DFT results

Within PET-OMat-S (machine-learned potential), CuMnTe2 [P4/mmm] is found to have a unit cell volume of 88.45 Å³ and a number of atoms in the cell of 4.